Computed values

[r²SCAN+rVV10] InSe₅Sn₄ in Immm: distance to the convex hull = 64 meV per atom, cohesive energy Ec = 3.45 eV/atom, density of states at the Fermi level = 0.17 per eV per atom, unenhanced Sommerfeld coefficient γ = 4.0 mJ/(mol K²), calculated density = 6.18 g/cm^3, formation energy per atom including spin-orbit coupling = -0.440 eV/atom